Within r²SCAN, Na4FeO4 [P-1] is found to have a unit-cell volume of 236.3 Å³, a number of formula units Z of 2 and a volume per atom of 13.13 Å³.
AgCoF4 [P2_1/c] was studied in r²SCAN+U, where its unit-cell volume (Z = 2) equals 151.1 Å³.
Within GGA-PBE, Zn3CdF8 [Pm-3m] is found to have a unit-cell volume (12 atoms) of 139.4 Å³.
NiTi(PO4)2 [C2/m] was studied in r²SCAN, where its unit-cell volume equals 257.5 Å³ and its number of formula units Z equals 2.
TiNiAl2 [P4/mmm] was studied in GGA-PBEsol, where its unit-cell volume equals 54.81 Å³ and its number of formula units Z equals 1.
Sr4AgAu [P4/mmm] was studied in r²SCAN, where its unit-cell volume (6 atoms) equals 229.9 Å³.
Within r²SCAN, TaCo2 [Fd-3m] (remark: doubtful) is found to have a unit-cell volume of 308.1 Å³, a number of formula units Z of 8 and a volume per atom of 12.84 Å³.
Ru2Si [Pnma] was studied in PET-OMat-S (machine-learned potential), where its unit-cell volume (Z = 4) equals 158.9 Å³ and its volume per atom equals 13.24 Å³.
Within r²SCAN+rVV10, SnIBr [Imma] is found to have a unit-cell volume of 459.8 Å³, a number of atoms in the cell of 12 and a volume per atom of 38.32 Å³.
NaHSe [Ama2] was studied in r²SCAN, where its unit-cell volume (12 atoms) equals 299.6 Å³ and its volume per atom equals 24.97 Å³.
Within WC, LiInTe2 [P3m1] is found to have a unit-cell volume (4 atoms) of 116.9 Å³.
CsTaAs2O8 [C2/m] was studied in GGA-PBEsol, where its unit-cell volume (Z = 2) equals 432.0 Å³.
Within LDA, W3N2 [R-3c] is found to have a unit-cell volume (hexagonal axes) of 334.4 Å³, a number of formula units Z of 6 and a volume per atom of 11.15 Å³.
Ba6Hf3O10(O2)2 [C2/m] was studied in r²SCAN+rVV10, where its unit-cell volume equals 739.7 Å³ and its number of formula units Z equals 2.
ScPtCuTl [F-43m] was studied in GGA-PBEsol, where its unit-cell volume equals 273.4 Å³, its number of formula units Z equals 4 and its volume per atom equals 17.09 Å³.
Y2Pt3PdCd2 [P3m1] was studied in PET-OMAD-S (machine-learned potential), where its unit-cell volume (Z = 1) equals 156.3 Å³.
Within r²SCAN+U, Ba3U2PuO9 [Cm] is found to have a unit-cell volume of 522.0 Å³ and a number of formula units Z of 2.
Within GGA-PBE, 3C-Ag is found to have a unit-cell volume (4 atoms) of 71.16 Å³.
Ru3Al2Co7 [P3m1] was studied in GGA-PBEsol, where its unit-cell volume equals 139.7 Å³ and its number of atoms in the cell equals 12.
FeIr2Al4 [P4/mmm] was studied in GGA-PBEsol, where its unit-cell volume (14 atoms) equals 199.5 Å³.
Within HSE03, MoPt2 [I4/mmm] is found to have a unit-cell volume (Z = 2) of 90.11 Å³.
Within r²SCAN+U, GeV2O6 [P-1] is found to have a unit-cell volume (Z = 1) of 93.06 Å³.
Within r²SCAN+rVV10, Co2NbTe2 [Pnma] is found to have a unit-cell volume (Z = 8) of 796.8 Å³ and a volume per atom of 19.92 Å³.
Mo2P3 [Amm2] was studied in r²SCAN, where its unit-cell volume equals 155.8 Å³, its number of formula units Z equals 2 and its volume per atom equals 15.58 Å³.
Ti4Ta4Se3S [I4mm] was studied in r²SCAN+D3(BJ), where its unit-cell volume (24 atoms) equals 428.1 Å³ and its volume per atom equals 17.84 Å³.
K2Ce(PO4)2 [I4_1/amd] was studied in r²SCAN+rVV10, where its unit-cell volume (Z = 4) equals 824.7 Å³ and its volume per atom equals 15.86 Å³.
IrRhPt6 [P-6m2] was studied in GGA-PBEsol, where its unit-cell volume (8 atoms) equals 118.4 Å³.
Within HSE, Ti3TaNi2 [Fmm2] is found to have a unit-cell volume (Z = 4) of 353.1 Å³.
CsIH6 [R-3m] was studied in rSCAN, where its unit-cell volume (hexagonal axes) equals 467.9 Å³, its number of formula units Z equals 3 and its volume per atom equals 19.50 Å³.
Within r²SCAN+rVV10, GeBr3Cl [Pmn2_1] is found to have a unit-cell volume of 328.3 Å³, a number of atoms in the cell of 10 and a volume per atom of 32.83 Å³.
Within mBEEF, SrSiAs2 [I-42d] is found to have a unit-cell volume (16 atoms) of 412.6 Å³.
HgIn2Se2Br3 [P-1] was studied in r²SCAN+rVV10, where its unit-cell volume equals 512.3 Å³ and its number of formula units Z equals 2.